Calculated properties

film of Cu (111) on Li3Sb (111) by r2SCAN+rVV10 (remark: this method failed a lab check: work of separation) => work per unit area to separate the interface into two free surfaces 1.17 J/m2
film of Cu2ZnSnSe4 (100) on tetragonal PbTiO3 (100) by r2SCAN+rVV10 => work per unit area to separate the interface into two free surfaces 0.343 J/m2, minimum atom–atom distance between film and substrate 2.82 Å, interface dipole Δ -0.655 eV
film of Pt2Si (112) on PdCoO2 (01-12) by r2SCAN+rVV10 => work per unit area to separate the interface into two free surfaces 1.90 J/m2, minimum atom–atom distance between film and substrate 1.73 Å, contact potential difference Φ(Pt2Si) − Φ(PdCoO2) 0.29 eV
Bi(0001) on Ti-ended Ti2AlN(0001) (211 MAX structure) by r2SCAN+rVV10 => reversible work per unit area to separate the interface into two free surfaces 1.71 J/m2, W_ad (capped at 2γ_metal) 0.62 J/m2, Young contact angle θ_Y 0 degrees, interfacial distance 2.42 Å
film of ZrRh3 (110) on ScAl3N4 (010) [wurtzite (11-20)] by r2SCAN+rVV10 (remark: this method failed a lab check: work of separation) => work per unit area to separate the interface into two free surfaces 2.44 J/m2
P-6m2 TaN(11-20) on Pna21 MgSiN2(010) by r2SCAN+rVV10 (remark: this method failed a lab check: work of separation) => work per unit area to separate the interface into two free surfaces 3.13 J/m2
film of Cr2AlC (0001) on Cu2CdSnTe4 (101) by r2SCAN+rVV10 (remark: this method failed a lab check: work of separation) => work per unit area to separate the interface into two free surfaces 2.91 J/m2
P42/mnm MgF2(110) on R-3m SnSb2Te4(0001) by r2SCAN+rVV10 => work per unit area to separate the interface into two free surfaces 0.22 J/m2, minimum atom–atom distance between film and substrate 2.98 Å, interface dipole Δ -0.06 eV
Pt3Sn(111) on NaF(001) (rock salt structure) by r2SCAN+rVV10 (remark: this method failed a lab check: a work of adhesion's change between two substrates) => reversible work per unit area to separate the interface into two free surfaces 0.48 J/m2, W_ad (capped at 2γ_metal) 0.48 J/m2, Young contact angle θ_Y 136 degrees
P63/mmc Ti2AlC(0001) on P4/nmm SrHCl(001) by r2SCAN+rVV10 (remark: this method failed a lab check: work of separation) => work per unit area to separate the interface into two free surfaces 0.95 J/m2
film of Pt (111) on cubic HfO2 (110), fit 3 by r2SCAN+rVV10 (remark: this method failed a lab check: work of separation) => work per unit area to separate the interface into two free surfaces 1.65 J/m2
Fm-3m Al(100) on P4/mbm Nb3B2(100) by r2SCAN+rVV10 => work per unit area to separate the interface into two free surfaces 4.11 J/m2, minimum atom–atom distance between film and substrate 2.21 Å, contact potential difference Φ(Al) − Φ(Nb3B2) 0.904 eV
R-3m CdCl2(0001) on F-43m ZnSe(111)B, fit 2 by r2SCAN+rVV10 => work per unit area to separate the interface into two free surfaces 0.327 J/m2, minimum atom–atom distance between film and substrate 2.40 Å, interface dipole Δ -0.770 eV
I4122 CdAs2(100) on P63/mmc BN(0001) by r2SCAN+rVV10 => work per unit area to separate the interface into two free surfaces 0.23 J/m2, minimum atom–atom distance between film and substrate 3.22 Å, interface dipole Δ 1.00 eV
film of TiN (100) on FeSi (100) by r2SCAN+rVV10 (remark: this method failed a lab check: work of separation) => work per unit area to separate the interface into two free surfaces 3.36 J/m2
Os(0001) on HfO2(101) (tetragonal zirconia structure) by r2SCAN+rVV10 (remark: this method failed a lab check: a work of adhesion's change between two substrates) => reversible work per unit area to separate the interface into two free surfaces 1.50 J/m2, W_ad (capped at 2γ_metal) 1.50 J/m2, Young contact angle θ_Y 126 degrees
Co(0001) on LaAlO3(10−14) (rhombohedral perovskite structure) by r2SCAN+rVV10 (remark: this method failed a lab check: a work of adhesion's change between two substrates) => reversible work per unit area to separate the interface into two free surfaces 1.42 J/m2, W_ad (capped at 2γ_metal) 1.42 J/m2, Young contact angle θ_Y 116 degrees
film of MoSe2 (0001) on cubic CdSe (110), fit 2 by r2SCAN+rVV10 => work per unit area to separate the interface into two free surfaces 0.228 J/m2, minimum atom–atom distance between film and substrate 3.34 Å, interface dipole Δ -0.0872 eV
Pnma MoO3(100) on P4mm BaTiO3(110) by r2SCAN+rVV10 => work per unit area to separate the interface into two free surfaces 0.325 J/m2, minimum atom–atom distance between film and substrate 2.80 Å, interface dipole Δ 0.316 eV
Fdd2 TiP2S6(110) on R-3m ScAlCO(01-12) by r2SCAN+rVV10 => work per unit area to separate the interface into two free surfaces 0.61 J/m2, minimum atom–atom distance between film and substrate 2.32 Å, interface dipole Δ 1.88 eV
film of BiFeO3 (11-20) on cubic GaN (110) by r2SCAN+rVV10 => work per unit area to separate the interface into two free surfaces 2.44 J/m2, minimum atom–atom distance between film and substrate 1.87 Å, interface dipole Δ -0.03 eV
film of CuBr (110) on GaAs (110) by r2SCAN+rVV10 => work per unit area to separate the interface into two free surfaces 0.911 J/m2, minimum atom–atom distance between film and substrate 2.29 Å, interface dipole Δ 0.134 eV
film of KCl (110) on RbYS2 (10-14) by r2SCAN+rVV10 => work per unit area to separate the interface into two free surfaces 0.321 J/m2, minimum atom–atom distance between film and substrate 2.94 Å, interface dipole Δ -0.112 eV
film of MgSiN2 (100) on SrZn2P2 (10-11) by r2SCAN+rVV10 => work per unit area to separate the interface into two free surfaces 1.07 J/m2, minimum atom–atom distance between film and substrate 2.01 Å, interface dipole Δ -0.05 eV
film of PbTe (100) on PbS (100) by r2SCAN+rVV10 => work per unit area to separate the interface into two free surfaces 0.438 J/m2, minimum atom–atom distance between film and substrate 3.32 Å, interface dipole Δ 0.176 eV
Pm-3m SrHg(110) on Fm-3m YSe(100) by r2SCAN+rVV10 => work per unit area to separate the interface into two free surfaces 0.870 J/m2, minimum atom–atom distance between film and substrate 3.18 Å, contact potential difference Φ(SrHg) − Φ(YSe) 0.238 eV
film of Th (111) on ScPt (111) by r2SCAN+rVV10 => work per unit area to separate the interface into two free surfaces 2.85 J/m2, minimum atom–atom distance between film and substrate 2.77 Å, contact potential difference Φ(Th) − Φ(ScPt) -0.75 eV
film of Pd3Sn (100) on cubic TaN (100), fit 2 by r2SCAN+rVV10 => work per unit area to separate the interface into two free surfaces 2.61 J/m2, minimum atom–atom distance between film and substrate 2.30 Å, contact potential difference Φ(Pd3Sn) − Φ(TaN) 1.87 eV
film of TiN (100) on Ge (100) by r2SCAN+rVV10 (remark: this method failed a lab check: work of separation) => work per unit area to separate the interface into two free surfaces 1.15 J/m2
film of LuIr2 (100) on monoclinic HfZrO4 (001) [ferroelectric hafnia (100)] by r2SCAN+rVV10 (remark: this method failed a lab check: work of separation) => work per unit area to separate the interface into two free surfaces 2.34 J/m2
film of DyH2 (110) on YAlO3 (100) by r2SCAN+rVV10 (remark: this method failed a lab check: work of separation) => work per unit area to separate the interface into two free surfaces 1.83 J/m2
P6/mmm TaB2(10-11) on R-3c Cr2O3(0001) by r2SCAN+rVV10 (remark: this method failed a lab check: work of separation) => work per unit area to separate the interface into two free surfaces 1.32 J/m2